formula & space group & method & remark & net magnetic moment [μB/formula unit] \\
\hline
Al$_{3}$AgK & I4mm & r²SCAN & - & 0.00 \\
Sb2SiO5 & P21 & HSEsol & - & 0.00 \\
PtCo$_{3}$Ir & R3m & LDA & another spin order may be lower & 5.19 \\
AlMnSc & Imma & BEEF-vdW & - & 0.00 \\
Pd5Cu10Sn3 & I4mm & PBEsol & - & 0.00 \\
AlFeRuTi & F$\bar{4}$3m & r²SCAN & other calculations of this phase find no net moment & 0.93 \\
SnGdS & P4/nmm & optB86b-vdW+U & another spin order may be lower & 7.11 \\
PdFe$_{2}$S$_{4}$ & Pmn2$_{1}$ & r²SCAN+rVV10 & - & 0.00 \\